Simulation summary

Crystal  Space group  System  Functional  Result
Pb4Be2S3Se3  C2/m  -  rVV10  hole conductivity effective mass (directional harmonic mean) 0.376 mₑ
rhabdophane-type NdPO<sub>4</sub>  -  at T = 600 K  r²SCAN  lattice contribution to the thermal conductivity along a within one grain of size 100 nm 1.7 W/(m·K); lattice thermal conductivity κ<sub>L</sub> of an individual 100 nm crystallite along the b axis 1.7 W/(m·K); phonon thermal conductivity in the c direction inside one 100 nm grain 3.0 W/(m·K)
Mg<sub>2</sub>SSe  R-3m  -  evGW0@r2SCAN  calculated bandgap energy 3.62 eV
Nb-Mo compound NbMo<sub>5</sub>  C2/m  -  GGA-PBEsol  V/N 15.7 Å3/atom